Calculations on cadmium gallium bismuth telluride (CdGaBiTe) in R3m, #160 with DFT-r2SCAN yield a density of states within about 0.2 eV of the Fermi level of 0.030 states/eV per atom. Calculations on Sn3Si6C in Imm2, #44 with TASK yield a density of states within about 0.2 eV of the Fermi level of 0.119 states/eV per atom. As measured, unstrained CuFeS2 (I-42d) has an ordered moment of 3.85 μB (for Fe). Calculations on CuFeS2 in P-4m2 (on the lattice of CuAlS2) with DFT-PBEsol yield a density of states within about 0.2 eV of the Fermi level of 1.129 states/eV per atom, a mean Fermi velocity of 2.069 10⁵ m/s, a spin polarisation near the Fermi level of -38.77 % and a largest spin moment on one atom of 2.855 μB. Calculations on calcium vanadium boride (CaVB4) in P6/mmm, #191 with r²SCAN-L yield a density of states within about 0.2 eV of the Fermi level of 0.412 states/eV per atom. Calculations on magnesium aluminum silicide (Mg2AlSi2) in Immm, #71 (-1.6% uniaxial deformation along [010]) with r²SCAN+D3(BJ) yield a density of states within about 0.2 eV of the Fermi level of 0.316 states/eV per atom, an energy relative to the unstrained cell of 3.055 meV/atom and a uniaxial stress, positive in tension of -3.503 GPa. Calculations on tantalum titanium carbide (TaTiC) in Cm, #8 with DFT-HSE06 yield a density of states within about 0.2 eV of the Fermi level of 0.370 states/eV per atom. Calculations on WCu intermetallic in P63/mmc, #194 (constrained to the NbCu lattice) with DFT-PBEsol yield a density of states within about 0.2 eV of the Fermi level of 1.365 states/eV per atom, a mean Fermi velocity of 2.487 10⁵ m/s, a Drude plasma energy (mean over directions) of 4.404 eV, a Drude plasma energy (in the basal plane) of 4.116 eV, a Drude plasma energy (along c) of 4.929 eV and a resistivity times mean free path, ρλ (mean over directions) of 7.488 10⁻¹⁶ Ω m². With DFT-HSE06, we obtain for W2IrNi intermetallic in Pmm2, #25 (-3% uniaxial deformation along [100]) a density of states within about 0.2 eV of the Fermi level of 0.467 states/eV per atom, a mean Fermi velocity of 5.501 10⁵ m/s, an energy relative to the unstrained cell of 22.31 meV/atom and a uniaxial stress, positive in tension of -18.29 GPa. With DFT (LDA), we obtain for In2Al3N4P in I-4m2, #119 (constrained to the Ga2Al3N4P lattice) a density of states within about 0.2 eV of the Fermi level of 0.053 states/eV per atom. With r²SCAN+rVV10, we obtain for MnAu3In intermetallic in P21/m, #11 a density of states within about 0.2 eV of the Fermi level of 0.289 states/eV per atom, a spin polarisation near the Fermi level of -13.95 % and a largest spin moment on one atom of 4.342 μB. Calculations on NbAgCo4 intermetallic in F-43m, #216 with DFT (LDA) yield a density of states within about 0.2 eV of the Fermi level of 1.502 states/eV per atom, a spin polarisation near the Fermi level of -50.93 % and a largest spin moment on one atom of 0.642 μB. Calculations on vanadium germanide (VGe2) in P6222, #180 with PBEsol+SOC yield a density of states within about 0.2 eV of the Fermi level of 0.627 states/eV per atom. Calculations on Mg4Sn3 intermetallic in Immm, #71 with optB88-vdW yield a density of states within about 0.2 eV of the Fermi level of 0.399 states/eV per atom. Calculations on Li2RuIn in F-43m with DFT-r2SCAN yield a density of states within about 0.2 eV of the Fermi level of 0.498 states/eV per atom, a mean Fermi velocity of 4.580 10⁵ m/s, a Drude plasma energy (mean over directions) of 4.661 eV and a resistivity times mean free path, ρλ (mean over directions) of 12.09 10⁻¹⁶ Ω m². Calculations on magnesium zirconium platinum germanide (Mg2ZrPt4Ge) in P4/mmm, #123 with rVV10 yield a density of states within about 0.2 eV of the Fermi level of 0.512 states/eV per atom. With DFT-r2SCAN, we obtain for barium nickel silicide (BaNi2Si2) in C2/m, #12 a density of states within about 0.2 eV of the Fermi level of 0.369 states/eV per atom, a Drude plasma energy (mean over directions) of 3.442 eV and a resistivity times mean free path, ρλ (mean over directions) of 21.01 10⁻¹⁶ Ω m². With optB88-vdW, we obtain for beta-MoB a density of states within about 0.2 eV of the Fermi level of 0.462 states/eV per atom and a mean Fermi velocity of 5.694 10⁵ m/s. With DFT (LDA), we obtain for Ag2CuAl intermetallic in Imm2, #44 a density of states within about 0.2 eV of the Fermi level of 0.280 states/eV per atom and a mean Fermi velocity of 10.46 10⁵ m/s. With optB86b-vdW, we obtain for In4AlPSb4 in R3m, #160 a density of states within about 0.2 eV of the Fermi level of 0.041 states/eV per atom. With DFT (LDA), we obtain for TaSn2SSe5 in P3m1, #156 a density of states within about 0.2 eV of the Fermi level of 0.283 states/eV per atom. Calculations on Hf3AuN in Pm-3m (-1% biaxial strain in the (110) plane) with OFR2 yield a density of states within about 0.2 eV of the Fermi level of 0.525 states/eV per atom, an energy relative to the unstrained cell of 3.323 meV/atom and a mean in-plane stress, positive in tension of -3.257 GPa. Calculations on nickel carbide (Ni2C) in P42/mnm, #136 (constrained to the Ni2N lattice) with DFT-r2SCAN yield a density of states within about 0.2 eV of the Fermi level of 0.316 states/eV per atom. Calculations on the (10-10) face of Nb3W2Mo4 intermetallic in P-3m1, #164 (7.8 Å thick film) with DFT-r2SCAN yield a density of states within about 0.2 eV of the Fermi level of 0.843 states/eV per atom. With PBEsol+U, we obtain for barium uranium cobalt oxide (Ba2UCoO6) in Fm-3m, #225 (remark: doubtful) a density of states within about 0.2 eV of the Fermi level of 0.568 states/eV per atom and a spin polarisation near the Fermi level of -99.97 %.